Calculated properties

## FeIr2Ni8 (C2/m)
GGA-PBEsol results
remark: doubtful; another spin order may be lower
total spin moment: 7.19 μB/formula unit

## Nd3Ni2Al5 (P4/mbm)
r²SCAN results
remark: 4f moments left out
net magnetisation per formula unit: 0.00 μB

## Ti3Co2Ru2Al (C2/m)
r²SCAN results
remark: another spin order may be lower
total magnetic moment per formula unit: 1.04 μB

## EuOs4Sb12 (Im-3)
B3LYP results
remark: in its own antiferromagnetic order
magnetic moment: 0.00 μB/formula unit

## MgMn2Rh2P4 (P2_1/m)
r2SCAN+rVV10 results
magnetic moment: 0.00 μB/formula unit

## NbVF6 (Fm-3m)
GGA-PBE results
total spin moment: 0.00 μB per formula unit

## Sc4GeP2Se (P4/mmm)
r²SCAN results
total magnetic moment: 0.00 μB/formula unit

## Ra2MgPuO6 (Fm-3m)
r2SCAN+U results
magnetic moment: 0.00 μB per formula unit

## MnSiO3 (R-3)
vdW-DF2 results
net magnetic moment: 0.00 μB per formula unit

## BaPbFeNbO6 (F-43m)
HSE results
remark: another spin order may be lower
magnetic moment: 5.0 μB/formula unit

## Tl2MoO6 (P2/c)
r²SCAN results
net moment: 0.00 μB/formula unit

## Ba2Mn2Sb2O (P63/mmc)
HSE results
remark: other calculations of this phase find no net moment
net moment: 10.00 μB/formula unit

## Fe9Ge (C2/m)
r²SCAN results
total magnetic moment: 22.93 μB per formula unit

## Li2ZnSiO4 (I-4)
r²SCAN results
total spin moment per formula unit: 0.00 μB

## Cs3Mg2ZnAs3 (Pmmn)
HSE06+D3 results
magnetic moment per formula unit: 0.00 μB

## PbCu15Cd8GaSi7Te32 (P1)
HSEsol results
magnetic moment: 0.00 μB per formula unit